DFT results

Task: estimate the r2SCAN+rVV10 result for triclinic C$_{17}$H$_{19}$ClO (P$\bar{1}$).
Answer: field gradient Vzz (O) -17.5 ×10²¹ V/m², field gradient's asymmetry (O) 0.88, quadrupole coupling size (O) 10.8 MHz, highest NQR line (O) 2.93 MHz, field gradient Vzz (Cl) 32.6 ×10²¹ V/m² and field gradient's asymmetry (Cl) 0.08

Q: What does r2SCAN+U give for orthorhombic Na$_{2}$NiRhF$_{8}$ (Cmmm)?
A: The field gradient Vzz (Na) is 0.94 ×10²¹ V/m², the field gradient's asymmetry (Na) is 0.78, the quadrupole coupling size (Na) is 2.37 MHz, the highest NQR line (Na) is 1.30 MHz, the field gradient Vzz (Ni) is -14.1 ×10²¹ V/m² and the field gradient's asymmetry (Ni) is 0.07.

Task: estimate the r2SCAN+U result for monoclinic NaFe(SeO$_{4}$)$_{2}$ (C2/m).
Answer: field gradient Vzz (Na) -0.90 ×10²¹ V/m², field gradient's asymmetry (Na) 0.72, quadrupole coupling size (Na) 2.27 MHz, highest NQR line (Na) 1.23 MHz, field gradient Vzz (Fe) -2.68 ×10²¹ V/m² and field gradient's asymmetry (Fe) 0.78

Q: What does r2SCAN+rVV10 give for WSeS (P-3m1)?
A: The field gradient Vzz (W) is -16.8 ×10²¹ V/m², the field gradient's asymmetry (W) is 0.00, the field gradient Vzz (Se) is -8.18 ×10²¹ V/m², the field gradient's asymmetry (Se) is 0.00, the field gradient Vzz (S) is -4.85 ×10²¹ V/m² and the field gradient's asymmetry (S) is 0.00.

Q: What does r²SCAN give for monoclinic MgTeO$_{4}$ (P2$_{1}$/c)?
A: The field gradient Vzz (Mg) is -1.31 ×10²¹ V/m², the field gradient's asymmetry (Mg) is 0.88, the quadrupole coupling size (Mg) is 6.32 MHz, the highest NQR line (Mg) is 1.70 MHz, the field gradient Vzz (Te) is -28.6 ×10²¹ V/m² and the field gradient's asymmetry (Te) is 0.13.

Task: estimate the r2SCAN+rVV10 result for orthorhombic Cs$_{3}$CdI$_{5}$ (Pnma).
Answer: field gradient Vzz (Cd) 2.45 ×10²¹ V/m² and field gradient's asymmetry (Cd) 0.80

Task: estimate the r²SCAN result for tetragonal Ti$_{2}$Cu$_{2}$GeSiAs$_{2}$ (P$\bar{4}$m2).
Answer: field gradient Vzz (Ti) -0.26 ×10²¹ V/m², field gradient's asymmetry (Ti) 0.55, quadrupole coupling size (Ti) 1.53 MHz, highest NQR line (Ti) 0.318 MHz, field gradient Vzz (Ge) -9.28 ×10²¹ V/m² and field gradient's asymmetry (Ge) 0.00

Q: What does r2SCAN+rVV10 give for orthorhombic C$_{4}$H$_{10}$ClN (Pnma)?
A: The field gradient Vzz (N) is 2.42 ×10²¹ V/m², the field gradient's asymmetry (N) is 0.98, the quadrupole coupling size (N) is 1.20 MHz, the highest NQR line (N) is 1.19 MHz, the field gradient Vzz (Cl) is -3.08 ×10²¹ V/m² and the field gradient's asymmetry (Cl) is 0.15.

Q: What does r²SCAN give for Hf2Co2Ni (Immm)?
A: The field gradient Vzz (Hf) is -9.88 ×10²¹ V/m², the field gradient's asymmetry (Hf) is 0.15, the quadrupole coupling size (Hf) is 805 MHz, the highest NQR line (Hf) is 172 MHz, the field gradient Vzz (Co) is 1.07 ×10²¹ V/m² and the field gradient's asymmetry (Co) is 0.43.

Q: What does r2SCAN+rVV10 give for triclinic GaPSe$_{2}$S$_{2}$ (P1)?
A: The field gradient Vzz (Ga) is 2.47 ×10²¹ V/m², the field gradient's asymmetry (Ga) is 0.04, the quadrupole coupling size (Ga) is 10.2 MHz, the highest NQR line (Ga) is 5.10 MHz, the field gradient Vzz (P) is 0.40 ×10²¹ V/m² and the field gradient's asymmetry (P) is 0.70.

Task: estimate the r²SCAN result for triclinic MgHgP$_{2}$O$_{7}$ (P$\bar{1}$).
Answer: field gradient Vzz (Mg) 0.49 ×10²¹ V/m², field gradient's asymmetry (Mg) 0.48, quadrupole coupling size (Mg) 2.37 MHz and highest NQR line (Mg) 0.681 MHz

Task: estimate the r²SCAN result for tetragonal Li$_{2}$AuSn$_{2}$ (I4$_{1}$/amd).
Answer: field gradient Vzz (Li) -0.07 ×10²¹ V/m², field gradient's asymmetry (Li) 0.96, quadrupole coupling size (Li) 0.070 MHz, highest NQR line (Li) 0.040 MHz, field gradient Vzz (Sn) 9.48 ×10²¹ V/m² and field gradient's asymmetry (Sn) 0.72

Task: estimate the r²SCAN result for cubic MgPdCu$_{4}$ (F$\bar{4}$3m).
Answer: field gradient Vzz (Mg) 0.00 ×10²¹ V/m², field gradient Vzz (Pd) 0.00 ×10²¹ V/m², field gradient Vzz (Cu) -3.32 ×10²¹ V/m², field gradient's asymmetry (Cu) 0.00, quadrupole coupling size (Cu) 17.6 MHz and highest NQR line (Cu) 8.82 MHz

Q: What does r2SCAN+rVV10 give for trigonal CuNb$_{4}$C$_{2}$S$_{4}$ (P3m1)?
A: The field gradient Vzz (Cu) is -3.37 ×10²¹ V/m², the field gradient's asymmetry (Cu) is 0.00, the quadrupole coupling size (Cu) is 17.9 MHz and the highest NQR line (Cu) is 8.96 MHz.

Task: estimate the r²SCAN result for orthorhombic MnRhGe (Pnma).
Answer: field gradient Vzz (Mn) -1.30 ×10²¹ V/m², field gradient's asymmetry (Mn) 0.09, quadrupole coupling size (Mn) 10.4 MHz, highest NQR line (Mn) 3.11 MHz, field gradient Vzz (Rh) -2.31 ×10²¹ V/m² and field gradient's asymmetry (Rh) 0.32

Task: estimate the r²SCAN result for tetragonal Ca$_{2}$Ni$_{4}$SnSb$_{3}$ (P$\bar{4}$m2).
Answer: field gradient Vzz (Ca) 0.68 ×10²¹ V/m², field gradient's asymmetry (Ca) 0.62, quadrupole coupling size (Ca) 0.666 MHz, highest NQR line (Ca) 0.137 MHz, field gradient Vzz (Sn) -16.4 ×10²¹ V/m² and field gradient's asymmetry (Sn) 0.00

Q: What does r²SCAN give for monoclinic NiRhCu (P2$_{1}$/m)?
A: The field gradient Vzz (Cu) is -0.95 ×10²¹ V/m², the field gradient's asymmetry (Cu) is 0.00, the quadrupole coupling size (Cu) is 5.03 MHz and the highest NQR line (Cu) is 2.51 MHz.

Q: What does r²SCAN give for 2H-Si?
A: The field gradient Vzz (Si) is 0.39 ×10²¹ V/m² and the field gradient's asymmetry (Si) is 0.00.

Q: What does r2SCAN+U+rVV10 give for monoclinic NiSeO$_{2}$ (C2)?
A: The field gradient Vzz (Se) is -52.0 ×10²¹ V/m² and the field gradient's asymmetry (Se) is 0.59.

Q: What does r2SCAN+rVV10 give for K2ThSeS2 (C2/m)?
A: The field gradient Vzz (S) is 0.37 ×10²¹ V/m², the field gradient's asymmetry (S) is 0.76, the quadrupole coupling size (S) is 0.624 MHz and the highest NQR line (S) is 0.340 MHz.

Task: estimate the r2SCAN+rVV10 result for monoclinic C$_{5}$H$_{4}$IN$_{2}$O$_{2}$Rh (P2$_{1}$/c).
Answer: field gradient Vzz (Rh) 2.70 ×10²¹ V/m², field gradient's asymmetry (Rh) 0.77, field gradient Vzz (I) 45.3 ×10²¹ V/m², field gradient's asymmetry (I) 0.10, quadrupole coupling size (I) 754 MHz and highest NQR line (I) 226 MHz

Task: estimate the r²SCAN result for tetragonal NbCo$_{2}$Zn (P4/mmm).
Answer: field gradient Vzz (Nb) -2.41 ×10²¹ V/m², field gradient's asymmetry (Nb) 0.46, quadrupole coupling size (Nb) 18.6 MHz, highest NQR line (Nb) 3.05 MHz, field gradient Vzz (Co) -3.91 ×10²¹ V/m² and field gradient's asymmetry (Co) 0.46

Q: What does r²SCAN give for orthorhombic Nb$_{3}$SnH$_{2}$ (Ama2)?
A: The field gradient Vzz (Sn) is 1.68 ×10²¹ V/m² and the field gradient's asymmetry (Sn) is 0.16.

Q: What does r²SCAN give for cubic NaRa$_{2}$NpO$_{6}$ (Fm$\bar{3}$m)?
A: The field gradient Vzz (Na) is 0.00 ×10²¹ V/m², the field gradient Vzz (Ra) is 0.00 ×10²¹ V/m², the field gradient Vzz (Np) is 0.00 ×10²¹ V/m², the field gradient Vzz (O) is 2.27 ×10²¹ V/m², the field gradient's asymmetry (O) is 0.00 and the quadrupole coupling size (O) is 1.41 MHz.